BeO in P42/mnm
functional: SCAN
volume of the conventional unit cell: 56.61 Å³
number of formula units Z: 4
volume per atom: 7.076 Å³

PaPtTl in #216
functional: PBEsol
volume of the conventional unit cell: 291.1 Å³
number of formula units Z: 4
volume per atom: 24.26 Å³